{"formula": "intermetallic Mg2SnBi", "sg": "#123", "xc": "r2SCAN+rVV10", "energy above hull [meV/atom]": 161, "cohesive energy [eV/atom]": 2.49, "states at Fermi level [per eV per atom]": 0.40, "unenhanced Sommerfeld coefficient [mJ/(mol K²)]": 3.72, "density [g/cm³]": 6.31, "formation energy with spin-orbit coupling [eV/atom]": -0.067}
{"formula": "ordered InSb0.25As0.75", "sg": "#215", "xc": "r2SCAN+rVV10, quasi-harmonic to first order, at constant pressure, with the electrons' part, if any", "heat capacity at constant pressure at 300 K by r2SCAN [J/(mol K)]": 47.8}
{"formula": "intermetallic NiPt", "sg": "#141", "case": "double counting: fixed, bands: r2scan, kelvin: 600", "xc": "r2SCAN+DMFT at 600 K with a fixed double counting", "magnetic ions' share of the states at the poorer edge of the gap by DMFT, taken as 0 if there is no gap or a wide band sets it [%]": 0.00, "electronic heat capacity coefficient by DMFT [mJ/(mol K²)]": 13.8, "experimental value": "Pt0.5Ni0.5 (alloy, disordered fcc, Fm-3m): Sommerfeld coefficient = 12.81 mJ/(mol K²) (polycrystal, disordered, low-temperature specific heat)"}
{"formula": "AgScO2", "sg": "P63/mmc", "xc": "DFT (r2SCAN)", "vibrational entropy (50 K) [J/(mol K)]": 10.8, "vibrational entropy (100 K) [J/(mol K)]": 29.2, "vibrational entropy (200 K) [J/(mol K)]": 64.0, "vibrational entropy (298 K) [J/(mol K)]": 93.2, "vibrational entropy (600 K) [J/(mol K)]": 155.2, "vibrational entropy (1000 K) [J/(mol K)]": 204.0}
{"formula": "glassy SiAlZrON (22.5 at.% Si, 11.7 at.% Al, 4.7 at.% Zr, 39.8 at.% O and 21.4 at.% N)", "xc": "r2SCAN+rVV10", "remark": "a learned potential made the glass", "vibrational entropy at 300 K [k_B per atom]": 1.56, "zero-point energy [meV/atom]": 98.6}
{"formula": "intermetallic Sc2MnRh3", "sg": "#65", "xc": "DFT (r2SCAN)", "energy above hull [meV/atom]": 12, "cohesive energy [eV/atom]": 5.49, "states at Fermi level [per eV per atom]": 0.29, "unenhanced Sommerfeld coefficient [mJ/(mol K²)]": 4.02, "density [g/cm³]": 8.03}
{"formula": "ZrNb2C", "sg": "Cmmm", "xc": "PBEsol+DMFT", "electronic heat capacity coefficient γ [mJ/(mol K²)]": 6.212}
{"formula": "intermetallic ScPdZn4", "sg": "#216", "xc": "DFT (r2SCAN)", "energy above hull [meV/atom]": 28, "cohesive energy [eV/atom]": 2.75, "states at Fermi level [per eV per atom]": 0.74, "unenhanced Sommerfeld coefficient [mJ/(mol K²)]": 10.44, "density [g/cm³]": 7.63}
{"formula": "erbium chromium oxide ErCrO4", "sg": "#98", "xc": "r2SCAN+U", "isochoric heat capacity (50 K) [J/(mol K)]": 18.6, "isochoric heat capacity (100 K) [J/(mol K)]": 52.2, "isochoric heat capacity (200 K) [J/(mol K)]": 92.4, "isochoric heat capacity (298 K) [J/(mol K)]": 112.2, "isochoric heat capacity (600 K) [J/(mol K)]": 136.8, "isochoric heat capacity (1000 K) [J/(mol K)]": 144.6}
{"formula": "intermetallic MnCoIrSn", "sg": "#216", "xc": "DFT (r2SCAN)", "energy above hull [meV/atom]": 6, "cohesive energy [eV/atom]": 4.87, "states at Fermi level [per eV per atom]": 0.29, "unenhanced Sommerfeld coefficient [mJ/(mol K²)]": 2.76, "density [g/cm³]": 12.05, "formation energy with spin-orbit coupling [eV/atom]": -0.269}
{"formula": "MAX-phase Mo2GaC", "xc": "DFT (r2SCAN)", "vibrational entropy (50 K) [J/(mol K)]": 7.2, "vibrational entropy (100 K) [J/(mol K)]": 29.6, "vibrational entropy (200 K) [J/(mol K)]": 71.6, "vibrational entropy (298 K) [J/(mol K)]": 103.2, "vibrational entropy (600 K) [J/(mol K)]": 166.4, "vibrational entropy (1000 K) [J/(mol K)]": 215.6}
{"formula": "intermetallic ZrMnIr2", "sg": "#123", "xc": "DFT (r2SCAN)", "energy above hull [meV/atom]": 0.0, "cohesive energy [eV/atom]": 6.57, "states at Fermi level [per eV per atom]": 0.29, "unenhanced Sommerfeld coefficient [mJ/(mol K²)]": 2.76, "density [g/cm³]": 13.94, "formation energy with spin-orbit coupling [eV/atom]": -0.763}
{"formula": "titanium nickel phosphide TiNi2P2", "sg": "#164", "xc": "PBEsol+DMFT", "electronic heat capacity coefficient γ [mJ/(mol K²)]": 13.765}
{"formula": "europium titanium oxide Eu2TiO5", "sg": "#62", "xc": "DFT (r2SCAN)", "vibrational entropy (50 K) [J/(mol K)]": 11.2, "vibrational entropy (100 K) [J/(mol K)]": 42.4, "vibrational entropy (200 K) [J/(mol K)]": 111.2, "vibrational entropy (298 K) [J/(mol K)]": 168.8, "vibrational entropy (600 K) [J/(mol K)]": 291.2, "vibrational entropy (1000 K) [J/(mol K)]": 388.8}
{"formula": "intermetallic Tm6Ni2Sn", "sg": "#71", "xc": "DFT (r2SCAN)", "remark": "4f levels left out", "energy above hull [meV/atom]": 29, "states at Fermi level [per eV per atom]": 0.73, "unenhanced Sommerfeld coefficient [mJ/(mol K²)]": 15.57, "density [g/cm³]": 9.61, "formation energy with spin-orbit coupling [eV/atom]": -0.463}
{"formula": "BaRu2SiP", "sg": "#107", "case": "-3% uniaxial strain along [001]", "xc": "PBEsol+DMFT", "electronic heat capacity coefficient γ [mJ/(mol K²)]": 4.650}
{"formula": "intermetallic Ba2IrPtZn6", "sg": "#225", "xc": "DFT (r2SCAN)", "energy above hull [meV/atom]": 0.0, "cohesive energy [eV/atom]": 3.04, "states at Fermi level [per eV per atom]": 0.21, "unenhanced Sommerfeld coefficient [mJ/(mol K²)]": 4.8, "density [g/cm³]": 7.54, "formation energy with spin-orbit coupling [eV/atom]": -0.461}
{"formula": "La2PdPt2", "sg": "Immm", "xc": "DFT (r2SCAN)", "energy above hull [meV/atom]": 35, "cohesive energy [eV/atom]": 5.76, "states at Fermi level [per eV per atom]": 0.55, "unenhanced Sommerfeld coefficient [mJ/(mol K²)]": 6.50, "density [g/cm³]": 11.13, "formation energy with spin-orbit coupling [eV/atom]": -1.064}
{"formula": "vanadium tin selenide VSn4Se10", "sg": "#12", "case": "freestanding sheet, 2 layers", "xc": "PBEsol+DMFT", "remark": "doubtful: the cells may differ in a second way, such as a distortion that only some of them made, so their differences needn't come from the stated change", "electronic heat capacity coefficient γ [mJ/(mol K²)]": 17.49}
{"formula": "LaNiRhSbP", "sg": "#129", "xc": "DFT (r2SCAN)", "energy above hull [meV/atom]": 120, "cohesive energy [eV/atom]": 4.92, "states at Fermi level [per eV per atom]": 0.43, "unenhanced Sommerfeld coefficient [mJ/(mol K²)]": 5.05, "density [g/cm³]": 8.20, "formation energy with spin-orbit coupling [eV/atom]": -0.925}
{"formula": "Ba3Ag2Zn", "sg": "Pnma", "xc": "DFT (r2SCAN)", "energy above hull [meV/atom]": 26, "cohesive energy [eV/atom]": 2.44, "states at Fermi level [per eV per atom]": 0.76, "unenhanced Sommerfeld coefficient [mJ/(mol K²)]": 10.74, "density [g/cm³]": 5.22}
{"formula": "amorphous Ge8Se92", "xc": "r2SCAN+rVV10", "remark": "a learned potential made the glass", "vibrational entropy at 300 K [k_B per atom]": 5.27, "zero-point energy [meV/atom]": 25.2}
{"formula": "La2ON", "sg": "#166", "xc": "DFT (r2SCAN)", "energy above hull [meV/atom]": 0.0, "cohesive energy [eV/atom]": 6.25, "states at Fermi level [per eV per atom]": 0.30, "unenhanced Sommerfeld coefficient [mJ/(mol K²)]": 2.84, "density [g/cm³]": 7.19}
{"formula": "intermetallic Ca2CdBi2", "sg": "#6", "case": "temperature: 300", "xc": "self-consistent phonons (a learned potential corrected by r2SCAN+rVV10, on DFT's structure as the potential relaxed it when warm)", "vibrational entropy at 300 K by SCPH in a potential corrected to r2SCAN [J/(mol K)]": 228.5, "anharmonicity σ, without zero-point motion, at 300 K by SCPH in a potential corrected to r2SCAN": 0.26}